First-principles data

Pt₅NaGe₂ [Immm] by r2SCAN → interband ε2 (3 eV) 12, interband ε2 (5 eV) 5.5
Ag₂BaS₂ [P3̄m1] by r2SCAN → mean phonon frequency (Ag) 61 cm-1, mean phonon frequency (Ba) 93 cm-1, mean phonon frequency (S) 202 cm-1
NiFe₃ [P4/mmm] by r2SCAN → states at the Fermi level 0.78 per eV per atom
Zr₂ScP₃ [Pnma] by r2SCAN → permittivity at 633 nm (ε1) 3.2, permittivity at 633 nm (ε2) 7.6
NiAsSe [P2₁3] by r2SCAN (remark: without LO-TO splitting) → highest zone-center phonon frequency 246 cm-1
GaPd₅Y [P4/mmm] by r2SCAN → states at the Fermi level per eV per atom of its element (Y 4d) 0.48, states at the Fermi level per eV per atom of its element (Pd 4d) 0.11, states at the Fermi level per eV per atom of its element (Ga 4s) 0.070, states at the Fermi level per eV per atom of its element (Ga 4p) 0.37
FeLiBr₂I₂ [C2] by HISS → largest spin moment on one atom 4.034 μB
Ba2ErSbO6 [Fm-3m] by r2SCAN → bulk modulus 149 GPa
parkerite-type Bi₂Pd₃Se₂, electron transport by r²SCAN+SOC (remark: The undoped crystal's own electrons and holes change the coefficient by 10 μV/K or more up to 10²¹ per cm³ at 300 K, up to 10²¹ at 600 K and up to 10²¹ at 900 K, and the second set's often at heavier doping and lower temperature too. Those values hang on the overlap, and on giving electrons and holes the same relaxation time. r2SCAN can close a real gap. HSE06 gives these bands no gap) → Seebeck coefficient at 600 K (doping 1e+18 per cm³) -11 μV/K, Seebeck coefficient at 600 K (doping 1e+19 per cm³) -11 μV/K, Seebeck coefficient at 600 K (doping 1e+20 per cm³) -10 μV/K, Seebeck coefficient at 600 K (doping 1e+21 per cm³) -3 μV/K
BaCr2SnS5 [P-1] by r2SCAN → density 3.90 g/cm³, energy above competing phases 23 meV/atom, cohesive energy 4.25 eV/atom
Bi₃In₂Mg₂ [P1̄] by r²SCAN+rVV10 → bulk modulus 38 GPa
AlNiY₂O₆ [P2₁/c] by r²SCAN+U → formation energy -3.08 eV/atom
Al₅InSr₃Ba₂ [P6̄m2] by r2SCAN → mean interband ε2 from 800 to 2500 nm 27
VSe₅ [C2/m] by r²SCAN+rVV10 → largest atomic moment 1.03 μB, magnetisation 0.00 T, lead of parallel spins over the best other order -54 meV per magnetic atom
stannite-type ZnAg₂GeSe₄ by PET-OMAD-S (machine-learned potential) → volume 24.2 Å³/atom
MoMg₃N₄ [Pmn2₁], missing Mo atom (V_{Mo}), Δμ from equilibrium with the host's decomposition products by r²SCAN with HSE06 band edges (remark: further charges may be stable) → formation energy with Fermi level in mid gap 6.90 eV